First-principles data

r²SCAN predicts that rhombohedral CoSc8Al7F48 (R-3) (remark: the magnetic order is undecided) has a total magnetic moment of 4.00 μB/formula unit.
GGA-PBEsol predicts that MnP-type vanadium monosulfide has a total magnetic moment of 0.00 μB/formula unit.
GGA-PBEsol predicts that trigonal Mn2SiMoC4 (P3m1) (remark: another spin order may be lower) has a total magnetic moment of 3.74 μB/formula unit.
revPBE predicts that tetragonal Cd2TiMnO6 (P4/mmm) (remark: another spin order may be lower) has a total magnetic moment of 3.02 μB/formula unit.
r²SCAN+rVV10 predicts that orthorhombic SrCaRu2O6 (Imm2) (remark: another spin order may be lower) has a total magnetic moment of 4.0 μB/formula unit.
r²SCAN predicts that AgI (P63/mmc) has a total magnetic moment of 0.00 μB/formula unit.
r²SCAN+U predicts that Ba3Hf2MoO9 (C2/m) has a total magnetic moment of 0.00 μB/formula unit.
GGA-PBE gives trigonal sodium permanganate (P3121) a total magnetic moment of 0.00 μB/formula unit.
r²SCAN predicts that hexagonal Y166 (P6/mmm) (remark: the magnetic order is undecided) has a total magnetic moment of 20.81 μB/formula unit.
WC predicts that antifluorite potassium hexachlororhenate (Fm-3m) (remark: other calculations of this phase find no net moment) has a total magnetic moment of 3.00 μB/formula unit.
r²SCAN+U predicts that BaVO3 (C2221) has a total magnetic moment of 1.0 μB/formula unit.
r²SCAN gives monoclinic barium pernitride (C2/c) a total magnetic moment of 0.00 μB/formula unit.